Computed values

| Formula | Symmetry | Functional | Result |
|---|---|---|---|
| ZnCdO2 | P4/mmm | LDA | cell volume 44.60 Å³; number of formula units Z 1 |
| monoclinic Cu6Sn5 | - | r2SCAN | unit cell volume 776.5 Å³; number of atoms in the cell 44 |
| Cr3TeSe3 | P63/m | r2SCAN | volume of the conventional unit cell 340.9 Å³; number of atoms in the cell 14; volume per atom 24.35 Å³ |
| Cu32Cd15CrO64 | C2 | r2SCAN+U | cell volume 2370 Å³; number of formula units Z 2 |
| Mn4CoGe | Cmmm | r2SCAN | unit-cell volume 163.1 Å³; number of atoms in the cell 12 |
| Cd3P2 | Pn-3m | PBE | unit cell volume (10 atoms) 244.5 Å³ |
| CaCu3AuAl8 | C2/m | r2SCAN | unit-cell volume (26 atoms) 407.2 Å³ |
| C40 TaSi2 | P6222 | PBE | volume of the unit cell 132.0 Å³; number of atoms in the cell 9 |
| In5GaAsN5 | Cm | PBE | unit cell volume (Z = 2) 411.6 Å³ |
| rock-salt TiN | - | r2SCAN | conventional cell volume (8 atoms) 75.84 Å³ |
| L21 Pd2TiSn | - | r2SCAN | volume of the conventional unit cell 264.3 Å³; number of formula units Z 4 |
| Zn4S3Te | Amm2 | optB88-vdW | volume of the conventional unit cell 366.4 Å³; number of formula units Z 2 |
| Y7TiIr16O48 | P31m | r2SCAN | volume of the conventional unit cell 874.8 Å³; number of atoms in the cell 72 |
| WMoCl6 | C2 | r2SCAN+U | unit cell volume 414.6 Å³; number of formula units Z 2 |
| C16H15 | P-1 | rVV10 | unit cell volume 535.3 Å³; number of atoms in the cell 62 |
| Th3N4 | R-3m | PBE | cell volume (hexagonal axes) 358.7 Å³; number of formula units Z 3 |